Mg8Pt2Ge (#71)
functional: DFT (r2SCAN)
interband ε2 (3 eV): 13
interband ε2 (5 eV): 4.1

Cu2NiSi (#119)
functional: DFT (r2SCAN)
interband ε2 (0.5 eV): 60
interband ε2 (0.75 eV): 19
interband ε2 (1 eV): 8.7
interband ε2 (1.25 eV): 8.3
interband ε2 (1.5 eV): 8.8
interband ε2 (2 eV): 12

VW3Cr4 (#123)
functional: DFT (r2SCAN)
interband ε2 (0.5 eV): 41
interband ε2 (0.75 eV): 27
interband ε2 (1 eV): 30
interband ε2 (1.25 eV): 32
interband ε2 (1.5 eV): 35
interband ε2 (2 eV): 35

SrIr2GaSn (P4/nmm)
functional: DFT (r2SCAN)
interband ε2 (3 eV): 11
interband ε2 (5 eV): 5.4

HgTl2Pb2 (#139)
functional: DFT (r2SCAN)
interband ε2 (3 eV): 9.6
interband ε2 (5 eV): 2.7

terbium hexaboride (#221)
functional: DFT (r2SCAN)
interband ε2 (0.5 eV): 7.1
interband ε2 (0.75 eV): 2.0
interband ε2 (1 eV): 0.82
interband ε2 (1.25 eV): 0.47
interband ε2 (1.5 eV): 0.46
interband ε2 (2 eV): 0.49

NiRh3Ga2 (P4/mmm)
functional: DFT (r2SCAN)
interband ε2 (3 eV): 13
interband ε2 (5 eV): 5.4

La2IrSi3 (#69)
functional: DFT (r2SCAN)
interband ε2 (3 eV): 15
interband ε2 (5 eV): 11

Sr4InGa3 (Pmm2)
functional: DFT (r2SCAN)
interband ε2 (0.5 eV): 25
interband ε2 (0.75 eV): 14
interband ε2 (1 eV): 18
interband ε2 (1.25 eV): 17
interband ε2 (1.5 eV): 18
interband ε2 (2 eV): 11

Ti2Ta3Nb2 (#12)
functional: DFT (r2SCAN)
interband ε2 (3 eV): 16
interband ε2 (5 eV): 17

EuCo2Al9 (#191)
functional: DFT (r2SCAN)
interband ε2 (0.5 eV): 12
interband ε2 (0.75 eV): 18
interband ε2 (1 eV): 24
interband ε2 (1.25 eV): 24
interband ε2 (1.5 eV): 27
interband ε2 (2 eV): 32

CaGaAl (#62)
functional: DFT (r2SCAN)
interband ε2 (3 eV): 20
interband ε2 (5 eV): 4.5

Ac4Ir2S (#166)
functional: r²SCAN+rVV10
interband ε2 (0.5 eV): 80
interband ε2 (0.75 eV): 43
interband ε2 (1 eV): 24
interband ε2 (1.25 eV): 22
interband ε2 (1.5 eV): 24
interband ε2 (2 eV): 10

Zr3PdPt2In3 (P-62m)
functional: DFT (r2SCAN)
interband ε2 (3 eV): 15
interband ε2 (5 eV): 11

YZrCu (P4/nmm)
functional: DFT (r2SCAN)
interband ε2 (0.5 eV): 62
interband ε2 (0.75 eV): 34
interband ε2 (1 eV): 26
interband ε2 (1.25 eV): 28
interband ε2 (1.5 eV): 28
interband ε2 (2 eV): 20

Ti2InN (#166)
functional: DFT (r2SCAN)
interband ε2 (0.5 eV): 48
interband ε2 (0.75 eV): 37
interband ε2 (1 eV): 32
interband ε2 (1.25 eV): 28
interband ε2 (1.5 eV): 24
interband ε2 (2 eV): 21

La2NiAl (#160)
functional: DFT (r2SCAN)
interband ε2 (3 eV): 12
interband ε2 (5 eV): 4.8

LaGa2Al4 (#65)
functional: DFT (r2SCAN)
interband ε2 (0.5 eV): 97
interband ε2 (0.75 eV): 78
interband ε2 (1 eV): 63
interband ε2 (1.25 eV): 51
interband ε2 (1.5 eV): 40
interband ε2 (2 eV): 37

La8SnBi3Te4 (#166)
functional: r²SCAN+rVV10
interband ε2 (0.5 eV): 1.2
interband ε2 (0.75 eV): 0.57
interband ε2 (1 eV): 0.72
interband ε2 (1.25 eV): 3.5
interband ε2 (1.5 eV): 5.9
interband ε2 (2 eV): 7.7

LuCu6O8 (Fm-3m)
functional: DFT (r2SCAN)
interband ε2 (0.5 eV): 12
interband ε2 (0.75 eV): 7.1
interband ε2 (1 eV): 9.1
interband ε2 (1.25 eV): 7.9
interband ε2 (1.5 eV): 6.1
interband ε2 (2 eV): 4.7

W2Pd3Pt (#25)
functional: DFT (r2SCAN)
interband ε2 (3 eV): 27
interband ε2 (5 eV): 9.3

Ti3WMn2 (P4/mmm)
functional: DFT (r2SCAN)
interband ε2 (3 eV): 16
interband ε2 (5 eV): 11

Zr2CuB2 (Cmmm)
functional: DFT (r2SCAN)
interband ε2 (3 eV): 15
interband ε2 (5 eV): 10

Ca2Pd4GeSb3 (#115)
functional: DFT (r2SCAN)
interband ε2 (0.5 eV): 61
interband ε2 (0.75 eV): 41
interband ε2 (1 eV): 30
interband ε2 (1.25 eV): 21
interband ε2 (1.5 eV): 16
interband ε2 (2 eV): 8.0

Sc4Ni2PdAu (#166)
functional: DFT (r2SCAN)
interband ε2 (0.5 eV): 33
interband ε2 (0.75 eV): 12
interband ε2 (1 eV): 9.4
interband ε2 (1.25 eV): 8.1
interband ε2 (1.5 eV): 6.8
interband ε2 (2 eV): 7.7

Nb2RuAu (#123)
functional: DFT (r2SCAN)
interband ε2 (0.5 eV): 70
interband ε2 (0.75 eV): 55
interband ε2 (1 eV): 52
interband ε2 (1.25 eV): 41
interband ε2 (1.5 eV): 32
interband ε2 (2 eV): 30

SrAg6In4 (#174)
functional: DFT (r2SCAN)
interband ε2 (0.5 eV): 112
interband ε2 (0.75 eV): 68
interband ε2 (1 eV): 41
interband ε2 (1.25 eV): 27
interband ε2 (1.5 eV): 16
interband ε2 (2 eV): 9.0

LaPd2Ge3 (#139)
functional: DFT (r2SCAN)
interband ε2 (3 eV): 10
interband ε2 (5 eV): 7.6

Sc2PtSi (#38)
functional: DFT (r2SCAN)
interband ε2 (0.5 eV): 14
interband ε2 (0.75 eV): 27
interband ε2 (1 eV): 39
interband ε2 (1.25 eV): 30
interband ε2 (1.5 eV): 20
interband ε2 (2 eV): 20

Na8BaSr3 (#156)
functional: DFT (r2SCAN)
interband ε2 (3 eV): 1.2
interband ε2 (5 eV): 0.59

PtAg3 (C2/m)
functional: DFT (r2SCAN)
interband ε2 (3 eV): 9.1
interband ε2 (5 eV): 4.5

Nb6GaAl (#200)
functional: DFT (r2SCAN)
interband ε2 (0.5 eV): 113
interband ε2 (0.75 eV): 52
interband ε2 (1 eV): 31
interband ε2 (1.25 eV): 31
interband ε2 (1.5 eV): 28
interband ε2 (2 eV): 28